Computed values

BeSiAsP (No. 9) (at 600 K) was studied in r²SCAN, where its κ_lat (a axis) equals 30 W/(m·K), its LTC along the b-axis equals 30 W/(m·K) and its κph ∥ c equals 32 W/(m·K).
Within HSE06, Al2Se5 (No. 12) is found to have a calculated band-gap energy of 2.00 eV.
AlSiS3 (No. 162) was studied in SOGGA, where its mean electronic dielectric constant ε∞ equals 6.255, its n∞ (orientational average) equals 2.501 and its Δn (ne − no) equals -0.671.
Within r2SCAN+rVV10, amorphous Ta78Nb12Hf10 oxide (remark: a learned potential made the glass) is found to have a density (d) of 7.156 g/cm^3, an elastic modulus of 89.220 GPa, a mean number of nearest neighbours around a cation of 5.613, an average bond length of 1.974 Å and an energy of formation of -3.053 eV per atom.
Within MS0, LiLuNiSn (No. 216) is found to have an electron effective mass m* of 0.67 m0.
Within r2SCAN+U, Cu2FeO4 (No. 141) is found to have a magnetic moment of 0.57 μB/atom.
KGaZrBr6 (P-31c) was studied in r2SCAN+rVV10, where its K 3p electron count per atom (filled states) equals 6.0, its mean energy of the filled potassium 3p states measured from the valence band edge equals -12.84 eV, its Ga 4s electron count per atom (filled states) equals 1.9, its mean energy of the filled gallium 4s states measured from the valence band edge equals -2.72 eV, its Ga 4p electron count per atom (filled states) equals 1.0 and its Zr 4d electron count per atom (filled states) equals 2.5.
Within PBEsol, In-site Ag (Ag(In)) in La3RuIn (No. 161) (1 in 6) is found to have a DOS near EF (about ±0.4 eV) of 0.884 states/eV per atom.